* EuRbO2 (#166), neutral missing Eu atom (v_Eu), 28-atom cell: DFT-HSE06 average DOS within approximately ±0.4 eV of the Fermi level 0.174 states/eV per atom, spin polarization around the Fermi energy 99.91 %, total magnetic moment per cell 33 μ_B, largest atomic spin magnetic moment 5.938 μ_B
* GaTi2C MAX phase, Pt-for-Ti substitution (Pt_Ti), 1 in 16: r²SCAN+SOC average DOS within approximately ±0.4 eV of the Fermi level 0.432 states/eV per atom
* AuScMg (#189), Zn-for-Au substitution (Zn_Au) (next to 3 Mg and 6 Sc), 1 in 9: r²SCAN+SOC average DOS within approximately ±0.4 eV of the Fermi level 0.731 states/eV per atom
* Cd2SSe (#70): DFT (LDA) average DOS within approximately ±0.4 eV of the Fermi level 0.301 states/eV per atom
* Rh4SiP (#166), Se-for-P substitution (Se_P), 1 in 4: HISS average DOS within approximately ±0.4 eV of the Fermi level 0.304 states/eV per atom
* L10 MnPd (P4/mmm): r²SCAN+rVV10 average DOS within approximately ±0.4 eV of the Fermi level 0.324 states/eV per atom, largest atomic spin magnetic moment 4.245 μ_B [experimental value: MnPd (CuAuI type, P4/mmm): ordered moment 4.4 μB (for Mn, 298 K, neutron diffraction)]
* CsTi5Se8 (C2/m), Br substituting for Se (site 3 of 4), 1 in 16: DFT-r2SCAN average DOS within approximately ±0.4 eV of the Fermi level 0.668 states/eV per atom
* MnScGe (#139): DFT-r2SCAN average DOS within approximately ±0.4 eV of the Fermi level 0.733 states/eV per atom, spin polarization around the Fermi energy -24.42 %, largest atomic spin magnetic moment 3.909 μ_B